Calculated properties

Compound  Symmetry  Functional  Remark  Total moment μ_tot [μB per formula unit]
monoclinic arsenic(III) selenide  -  r²SCAN+rVV10  -  0.00
Rb2NiSn2O6  C2221  r²SCAN  another spin order may be lower  2.00
ZnFeTiO4  Imma  r²SCAN+U  -  0.00
Cs8CrO5(N3)3F  C2  r²SCAN  -  0.00